Simulation summary

- ScPd3(110)/K3Sb(10-10) junction: r2SCAN+rVV10 (remark: this method failed a lab check: work of separation) ideal work of separation (W_sep) 1.34 J/m2
- monoclinic La4BiPSe2 (P2/m): r2SCAN+rVV10 CIELAB lightness L* 60, colour parameter a* -3, b* -2, CIELAB chroma C* 4
- L10 martensite Ni2FeGa: r2SCAN Ni 3d PDOS at EF (states/eV/Ni atom) 1.18, Fe 3d PDOS at EF (states/eV/Fe atom) 1.42, Ga 4s PDOS at EF (states/eV/Ga atom) 0.042, Ga 4p PDOS at EF (states/eV/Ga atom) 0.33
- rhombohedral CrIr2Pd(11-20) surface (R-3m), 13.4-Å-thick slab: HSE06 computed bandgap 0.00 eV
- orthorhombic ScNiGa2 (Cmcm), neutral gallium vacancy, μ_Ga at the Ga-rich limit: r2SCAN formation energy before geometry optimization 2.63 eV, change in total magnetic moment 0.0 Bohr magnetons
- orthorhombic zinc dicyanamide (Pnma): r2SCAN+rVV10 (remark: has imaginary modes; without LO-TO splitting) ω_max(Γ) 2355 cm⁻¹
- tetragonal Pd14SnTe (P4/mmm): r2SCAN density of states at the Fermi energy 0.76 per eV per atom
- cubic KLi3Ca4Cl12 (Im-3): r2SCAN+SOC spin-orbit split-off energy 0.020 eV, valence-band spin splitting Δv 0.00 meV, VB spin-splitting coefficient α 0.00 eV Å, spin splitting of the conduction band 0.00 meV, conduction-band spin-splitting coefficient α 0.00 eV Å
- trigonal ordered Ga0.2Al0.8 (P-3m1): r2SCAN, from the Fermi surface direction-averaged plasma frequency 9.93 eV
- tetragonal CaCu4Al8 (I4/mmm): r2SCAN intraband plasma frequency Ωp 4.6 eV, ⟨v_F²⟩^(1/2) 0.77 ×10⁶ m/s, ħω_ln 24 meV, α²F(ω)/ω-weighted RMS phonon energy 28 meV, electron-phonon coupling constant λ times mean square phonon energy 160 meV², phonon energy at 50% of the integrated e-ph coupling strength λ 24 meV
- orthorhombic Bi2GeO5 (Cmc21): r2SCAN one-dimensional rms displacement of Bi atoms at 298 K 0.088 Å, one-dimensional rms displacement of Ge atoms at 298 K 0.074 Å, one-dimensional rms displacement of O atoms at 298 K 0.108 Å
- YbNiH3 (Pm-3m): r2SCAN intraband plasma frequency 3.74 eV, rms Fermi velocity ⟨v_F²⟩^(1/2) 3.52 ×10⁵ m/s, ρ0λ product 13.2 ×10⁻¹⁶ Ω m²
- tetragonal Co4PtNi4 (I4/mmm): PBEsol N(E) within ~0.2 eV of EF 0.959 states/eV per atom, spin polarization near EF -61.96 %, largest local spin magnetic moment μ_spin 1.678 Bohr magnetons
- a-IGTO (In:Ga:Sn = 61:29:10): r2SCAN+rVV10 (remark: a learned potential made the glass) harmonic phonon specific heat at 100 K 0.172 kJ/(kg K), harmonic phonon specific heat at 150 K 0.251 kJ/(kg K), harmonic phonon specific heat at 200 K 0.311 kJ/(kg K), harmonic phonon specific heat at 250 K 0.356 kJ/(kg K), harmonic phonon specific heat at 300 K 0.388 kJ/(kg K), harmonic phonon specific heat at 400 K 0.429 kJ/(kg K)
- CoNi5Ir2 (Pbam): r2SCAN main component Vzz of the EFG tensor at Co 0.34 ×10²¹ V/m², magnitude of e²qQ/h at the Co site 3.46 MHz, highest-frequency Co NQR line 0.741 MHz
- rhombohedral AuCrS2 (R-3m): r2SCAN magnitude of the Cr spin magnetic moment with spin-orbit coupling 2.74 Bohr magnetons